First-principles data

ZrTi₆Sn₃Si [#160] | OFR2 | DOS within ~0.4 eV of EF: 0.911 states/eV per atom | ΔH_mix relative to ZrTi₆Sn₄ (R3̄m) and ZrTi₆Si₄ (R3̄m): -14.00 meV/atom